At the r2SCAN meta-GGA level, Cs2LaNp3O12 [R-3m] shows a cell volume V (hexagonal axes) of 1042 Å³ and a number of atoms in the cell of 54.

According to DFT (PBEsol), Th3P4-type La3Te4 has a cell volume V of 863.8 Å³, a number of formula units Z of 4 and a volume per atom of 30.85 Å³.

According to DFT (PBE), Ni [Fm-3m] has a cell volume V of 43.57 Å³ and a number of atoms in the cell of 4.

At the r2SCAN meta-GGA level, CaSn2Ge2 [C2/m] shows a cell volume V (10 atoms) of 263.6 Å³.

According to r2SCAN meta-GGA, Y2IrPdC [P4/mmm] has a cell volume V of 94.29 Å³ and a number of atoms in the cell of 5.

At the DFT (PBEsol) level, TiSi4C5 [I-4m2] shows a cell volume V (20 atoms) of 216.8 Å³.

At the rev-vdW-DF2 level, WHfSTe3 [P3m1] shows a cell volume V of 153.5 Å³, a number of atoms in the cell of 6 and a volume per atom of 25.58 Å³.

According to HSE06 hybrid DFT, Rb2ZrBr5I [I4mm] has a cell volume V of 683.8 Å³ and a number of atoms in the cell of 18.

According to r²SCAN+rVV10, Cs2SnGeBr6 [Fm-3m] has a cell volume V of 1426 Å³ and a number of formula units Z of 4.

At the r2SCAN meta-GGA level, ZrPd6Pt2 [Immm] shows a cell volume V of 278.2 Å³ and a number of formula units Z of 2.

According to r2SCAN meta-GGA, Li2PtIn [F-43m] has a cell volume V (16 atoms) of 254.8 Å³.

According to r2SCAN meta-GGA, TmAlB4 [Pbam] has a cell volume V (24 atoms) of 237.6 Å³.

At the MACE-MPA-0 (machine-learned potential) level, YAlO3 [P3m1] shows a cell volume V (5 atoms) of 65.43 Å³.

At the r2SCAN meta-GGA level, KAuH2 [Pnma] shows a cell volume V of 311.8 Å³, a number of atoms in the cell of 16 and a volume per atom of 19.49 Å³.

At the r²SCANh level, RaZn7Sc15GaO32 [Cm] shows a cell volume V of 1360 Å³ and a number of formula units Z of 2.

At the PET-MAD-S 1.6 (machine-learned potential) level, IrInP [F-43m] shows a cell volume V (Z = 4) of 222.6 Å³.

According to r²SCAN+D3(BJ), InB7N8 [Imm2] has a cell volume V of 328.0 Å³ and a number of formula units Z of 2.

At the BEEF-vdW level, Li4RhO4 [I4/m] shows a cell volume V of 193.0 Å³ and a number of atoms in the cell of 18.

At the GFN1-xTB (tight binding) level, ordered WSe1.5S0.5 [Cm] shows a cell volume V (12 atoms) of 218.9 Å³.

At the r²SCAN+rVV10 level, KNa3Tl2I6 [C2/m] shows a cell volume V (24 atoms) of 897.8 Å³ and a volume per atom of 37.41 Å³.

At the HSE06 hybrid DFT level, Ca7MgSi4 [P-43m] shows a cell volume V (Z = 1) of 354.4 Å³.

According to DFT (PBEsol), ordered Sc0.75In0.25N [R-3m] has a cell volume V (hexagonal axes, 24 atoms) of 276.9 Å³ and a volume per atom of 11.54 Å³.

At the DFT-LDA level, Ca3MgS4 [Cmmm] shows a cell volume V of 326.3 Å³, a number of formula units Z of 2 and a volume per atom of 20.39 Å³.

According to r2SCAN meta-GGA, Zr3S4 [Amm2] has a cell volume V (14 atoms) of 279.6 Å³.

According to PET-OMat-S (machine-learned potential), Cd3ZnS4 [Amm2] has a cell volume V of 393.3 Å³ and a number of formula units Z of 2.

At the DFT (PBEsol) level, Cu3PS4 [P-43m] shows a cell volume V of 134.3 Å³, a number of atoms in the cell of 8 and a volume per atom of 16.78 Å³.

At the HSE06 hybrid DFT level, Tl2TeCl4Br2 [I4/mmm] shows a cell volume V (18 atoms) of 575.8 Å³.

At the r2SCAN meta-GGA level, UAs2 [P4/nmm] shows a cell volume V (Z = 2) of 131.8 Å³.

According to mBEEF, MgAgBi [P63mc] has a cell volume V (6 atoms) of 145.1 Å³.

At the PET-MAD-S 1.6 (machine-learned potential) level, SiGe4C3 [I-42m] shows a cell volume V of 225.0 Å³ and a number of formula units Z of 2.

At the PBE+U level, SrMn2Al2O7 [C2/c] shows a cell volume V (Z = 4) of 700.3 Å³.

According to PET-MAD-S 1.6 (machine-learned potential), K2SBr6 [Fm-3m] has a cell volume V (Z = 4) of 1101 Å³ and a volume per atom of 30.57 Å³.